crystal; method; depth of the first electron [eV]; relaxation energy of the first electron [eV]; optical depth of the first electron [eV]; binding energy [eV]
four-coordinate vacancy adjacent to Sn and Mg in the polar phase of HfO₂ (Δμ(O) = −3 eV); DFT-HSE06; 2.52; 1.49; 4.01; 1.69